| Compound | Space group | Method | Result |
|---|---|---|---|
| Cs4TlBi3 | Pmm2 | r2SCAN meta-GGA | cell length a 4.852 Å; lattice constant b 6.070 Å; cell length c 14.15 Å |
| MgTiIrCu | F-43m, cubic | r2SCAN meta-GGA | volume-normalized absorption cross section of a small nanosphere in water (400–700 nm) 14 μm²/μm³; volume-normalized absorption cross section of a small nanosphere in water (700–1350 nm) 6.3 μm²/μm³ |
| SrGaS3 | P-1 | r2SCAN meta-GGA | square root of the per-axis mean-square displacement (MSD) of Sr at 298 K 0.131 Å; square root of the per-axis mean-square displacement (MSD) of Ga at 298 K 0.111 Å; square root of the per-axis mean-square displacement (MSD) of S at 298 K 0.125 Å |
| Y6Cu2Zn | Immm | r2SCAN meta-GGA | ⟨V<sub>Bader</sub>⟩(Y) 22.7 Å³; ⟨V<sub>Bader</sub>⟩(Cu) 28.4 Å³; ⟨V<sub>Bader</sub>⟩(Zn) 38.5 Å³ |